Computed values

Crystal  Space group  Functional  Conventional cell volume (Z = 2) [Å³]  Volume per atom [Å³]
TaTi2Al4  I4/mmm  DFT (r2SCAN)  226.4  16.17